W3MoS2Se6 (P3m1) was studied in GFN1-xTB (tight binding) (remark: doubtful: it relaxed to a cell whose proportions differ from the given one's by over 8%), where its lowest optical phonon at the zone centre (negative if imaginary) equals 15.42 cm⁻¹.

LiZrSe2 (P-3m1) (+0.75% [0001] uniaxial strain) was studied in HSE06 hybrid DFT, where its lowest optical phonon at the zone centre (negative if imaginary) equals 144.8 cm⁻¹.